DFT results

Cd8S3Se4Te (P4/mmm); DFT-PBEsol; density of electronic states g(E) within roughly 0.4 eV on either side of the Fermi level: 0.237 states/eV per atom
MoCu3Se4 (P-43m), S substituting for Se, 1 in 16; DFT-PBEsol; density of electronic states g(E) within roughly 0.4 eV on either side of the Fermi level: 0.772 states/eV per atom
LaAg2O4 (I41/a); DFT-PBEsol; density of electronic states g(E) within roughly 0.4 eV on either side of the Fermi level: 0.480 states/eV per atom
tetragonal Ti4ZnGe7 (I-4m2, No. 119); DFT-PBEsol; density of electronic states g(E) within roughly 0.4 eV on either side of the Fermi level: 0.395 states/eV per atom
rhombohedral Pt6Al8Si (R-3, No. 148), with the lattice vectors of Pt6Ga8Si; DFT-HSE06; density of electronic states g(E) within roughly 0.4 eV on either side of the Fermi level: 0.155 states/eV per atom
tetragonal Mg4Co (I4/m, No. 87); DFT-PBEsol; density of electronic states g(E) within roughly 0.4 eV on either side of the Fermi level: 0.537 states/eV per atom
tetragonal V2MoMn (P4/mmm, No. 123); r2SCAN+rVV10; density of electronic states g(E) within roughly 0.4 eV on either side of the Fermi level: 0.577 states/eV per atom
cubic Zr3Cd (Pm-3n, No. 223); revTPSS; density of electronic states g(E) within roughly 0.4 eV on either side of the Fermi level: 1.008 states/eV per atom
tetragonal NpAsS (P4/nmm, No. 129), neutral hydrogen at an interstitial site (H(i)), 24 atoms/cell; DFT-HSE06; density of electronic states g(E) within roughly 0.4 eV on either side of the Fermi level: 0.306 states/eV per atom; spin polarization ratio near the Fermi energy: 64.37 %; net spin magnetisation per cell: 30.58 μB; maximum local spin moment: 3.445 μB
Sc3Cu2Al7 (C2/m); HISS; density of electronic states g(E) within roughly 0.4 eV on either side of the Fermi level: 0.308 states/eV per atom
orthorhombic ScNi4In (Cmmm, No. 65); DFT-PBEsol; density of electronic states g(E) within roughly 0.4 eV on either side of the Fermi level: 0.838 states/eV per atom; highest phonon frequency at q = 0 for the cell used in the calculation: 354.3 cm-1
tetragonal MnZn6CoN2 (I4/mmm, No. 139); DFT-PBEsol (remark: doubtful); density of electronic states g(E) within roughly 0.4 eV on either side of the Fermi level: 0.439 states/eV per atom; spin polarization ratio near the Fermi energy: 6.42 %; Voigt–Reuss–Hill shear modulus: 27.19 GPa; VRH Young's modulus: 75.56 GPa; highest phonon frequency at q = 0 for the cell used in the calculation: 810.4 cm-1; maximum local spin moment: 1.828 μB
α-Ti (P63/mmc), Sr substituting for Ti, 3.12% Sr; optPBE-vdW; density of electronic states g(E) within roughly 0.4 eV on either side of the Fermi level: 1.346 states/eV per atom
monoclinic Pt4Al3Ge (Pm, No. 6); DFT-PBEsol; density of electronic states g(E) within roughly 0.4 eV on either side of the Fermi level: 0.345 states/eV per atom; highest phonon frequency at q = 0 for the cell used in the calculation: 346.7 cm-1
orthorhombic Sc4SnSe2S (Imma, No. 74); DFT-PBEsol; density of electronic states g(E) within roughly 0.4 eV on either side of the Fermi level: 0.457 states/eV per atom; Voigt–Reuss–Hill shear modulus: 47.18 GPa; VRH Young's modulus: 119.4 GPa; ΔH_mix relative to Sc4SnSe3 (Cmmm) and Sc4SnS3 (Cmmm): 22.47 meV atom⁻¹; Poisson's ratio from the Hill-averaged bulk and shear moduli: 0.265; longitudinal acoustic velocity (polycrystalline average): 5.432 km s⁻¹
tetragonal Co3Pd (I4/mmm, No. 139), copper at the cobalt position (CuCo) (site 2 of 2), with 6.67% copper; DFT-r2SCAN; density of electronic states g(E) within roughly 0.4 eV on either side of the Fermi level: 0.763 states/eV per atom; spin polarization ratio near the Fermi energy: -68.51 %; net spin magnetisation per cell: 28.67 μB; maximum local spin moment: 2.115 μB